Simulation summary

| Formula | Symmetry | Method | Unit cell volume (Z = 4) [Å³] | Volume per atom [Å³] |
|---|---|---|---|---|
| NaNb3O8 | P21/c | HSE06 | 586.1 | 12.21 |